According to r2SCAN+rVV10, BiNa₂Cs in Fm-3m, cubic has a density ρ of 4.82 g/cm³, a formation energy ΔE_cp relative to the most competing phases of 30 meV/atom and a cohesive energy of 1.88 eV per atom.
At the GGA-PBE level, SnPt₃ in I4/mmm, tetragonal shows a density ρ of 17.38 g/cm³, a cohesive energy of 5.23 eV per atom and a density of states at the Fermi energy of 1.01 per eV per atom.